Formula & Symmetry & Case & Theory & Remark & Result \\
\hline
D022 TiAl3 & I4/mmm & dilute Ni solute & DFT (r2SCAN) & it replaces Ti & enthalpy of solution at saturation 1.23 eV; solute misfit volume -6.2 Å³ per solute atom \\
hexagonal TaN & P-62m, #189 & isolated Rh impurity & DFT (r2SCAN) & it replaces Ta & enthalpy of solution at saturation 2.70 eV; solute misfit volume -0.2 Å³ per solute atom; magnetic moment of the solute atom 0.9 Bohr magnetons \\